{"compound": "Ca3Pd2", "space_group": "P4/mbm", "system": "(101) surface, 14.5 Å film", "method": "HISS", "work function [eV]": 2.9}
{"compound": "Zr₂PtPdGa₂(112̄0)", "space_group": "P6̄m2, No. 187", "system": "film thickness 4.5 Å", "method": "DFT-r2SCAN", "work function [eV]": 4.4}
{"compound": "UCoGa5", "space_group": "P4/mmm", "system": "(001) surface, ending in half a plane of Co over 2 Ga", "method": "DFT-r2SCAN", "work function [eV]": 4.3}
{"compound": "TiMnPtAl(110)", "space_group": "F4̄3m, No. 216", "system": "film thickness 4.2 Å", "method": "DFT-r2SCAN", "remark": "doubtful", "work function [eV]": 4.3}
{"compound": "MnPt2Al4", "space_group": "R-3m", "system": "(01-12) surface", "method": "DFT-r2SCAN", "work function [eV]": 4.1}
{"compound": "TiCrAs(101̄0)", "space_group": "P6̄2m, No. 189", "system": "Ti-terminated, with As beneath", "method": "DFT-r2SCAN", "work function [eV]": 3.8}
{"compound": "Sc3TiIr4", "space_group": "P4/mmm", "system": "(110) surface, 4.4 Å film", "method": "DFT-PBEsol", "work function [eV]": 4.0}
{"compound": "SrTl3", "space_group": "Pm-3m", "system": "(111) surface, 11.3 Å film", "method": "r2SCAN+SOC", "remark": "doubtful: the cells may differ in a second way, such as a distortion that only some of them made, so their differences needn't come from the stated change", "work function [eV]": 3.4}
{"compound": "MnB₄(101)", "space_group": "Pnnm, No. 58", "system": "B-terminated, with B and Mn beneath", "method": "DFT-r2SCAN", "work function [eV]": 4.9}
{"compound": "Sr₂YRhO₆(010)", "space_group": "P2₁/c, No. 14", "system": "O-terminated, with O and Sr beneath", "method": "DFT-r2SCAN", "work function [eV]": 5.1}
{"compound": "V₃W₂Mo₃(100)", "space_group": "Immm, No. 71", "system": "film thickness 6.1 Å", "method": "vdW-DF3-opt2", "work function [eV]": 4.3}
{"compound": "Mn₂Al₉(001)", "space_group": "P2₁/c, No. 14", "system": "terminated by a half-occupied layer of Al, with 3 Al beneath", "method": "DFT-r2SCAN", "work function [eV]": 4.1}
{"compound": "VPt₂S₄Te₂", "space_group": "C2/m, No. 12", "system": "2D form, number of layers: 1", "method": "HISS", "remark": "doubtful: the cells may differ in a second way, such as a distortion that only some of them made, so their differences needn't come from the stated change", "work function [eV]": 5.5}
{"compound": "Zr6ON", "space_group": "R32", "system": "(0001) surface, ending in 3 Zr over O, 3 Zr and N", "method": "DFT-r2SCAN", "work function [eV]": 4.3}
{"compound": "Ca₅Ni₃(201̄)", "space_group": "C2/m, No. 12", "system": "without spin polarization", "method": "DFT-r2SCAN", "work function [eV]": 2.5}
{"compound": "α-Ti(101̄1)", "space_group": "P6₃/mmc, No. 194", "system": "film thickness 6.6 Å", "experimental value": "Ti (P63/mmc): work function 4.33 eV (clean surface in vacuum)", "method": "DFT-HSE06", "work function [eV]": 3.6}
{"compound": "Nd₃Te₂(013)", "space_group": "Pnma, No. 62", "method": "DFT-r2SCAN", "work function [eV]": 2.9}
{"compound": "CuInSn", "space_group": "R-3m", "system": "(11-20) surface, 6.7 Å film", "method": "vdW-DF-cx", "work function [eV]": 4.1}
{"compound": "Mn₃NiN antiperovskite(110)", "system": "terminated by 2 Mn, with MnNiN beneath", "method": "DFT-r2SCAN", "work function [eV]": 3.9}
{"compound": "Ba₂CoRhGa₆(011̄2)", "space_group": "R3̄m, No. 166", "system": "terminated by 2 Ga, with CoRh beneath", "method": "DFT-r2SCAN", "work function [eV]": 4.5}
{"compound": "BaPd₅(101̄0)", "space_group": "P6/mmm, No. 191", "method": "DFT-r2SCAN", "work function [eV]": 2.8}
{"compound": "YNi₄Si(221)", "space_group": "Cmmm, No. 65", "system": "without spin polarization", "method": "DFT-r2SCAN", "work function [eV]": 4.0}
{"compound": "Zr2Nb2C3", "space_group": "C2/m", "system": "(100) surface, ending in C over Zr", "method": "DFT-r2SCAN", "work function [eV]": 5.6}
{"compound": "YMg₂Au(130)", "space_group": "Cmcm, No. 63", "method": "DFT-r2SCAN", "work function [eV]": 3.6}
{"compound": "PdSn(101̄0)", "space_group": "P6₃/mmc, No. 194", "system": "film thickness 14.1 Å", "method": "DFT-HSE06", "work function [eV]": 4.2}
{"compound": "La₄CoSnBi(110)", "space_group": "Cmcm, No. 63", "system": "Sn-terminated, with La beneath", "method": "DFT-r2SCAN", "work function [eV]": 3.1}
{"compound": "Sc₅SiS₄(110)", "space_group": "I4/m, No. 87", "system": "film thickness 5.8 Å", "method": "DFT-HSE06", "work function [eV]": 2.7}
{"compound": "Sc₂Mn₃Fe(0001)", "space_group": "P6₃/mmc, No. 194", "method": "DFT-PBEsol", "work function [eV]": 2.9}
{"compound": "Ta₃C₂(011̄8)", "space_group": "R3̄m, No. 166", "method": "DFT-r2SCAN", "work function [eV]": 3.6}
{"compound": "Ti2MnCoRh2Ga2", "space_group": "P-4m2", "system": "(100) surface, ending in TiMnRhGa over TiCoRhGa", "method": "DFT-r2SCAN", "work function [eV]": 4.5}
{"compound": "HoPd₃S₄(111)", "space_group": "Pm3̄n, No. 223", "method": "DFT-r2SCAN", "work function [eV]": 4.8}
{"compound": "PrRhSi₂(111)", "space_group": "Cmcm, No. 63", "method": "DFT-r2SCAN", "work function [eV]": 4.1}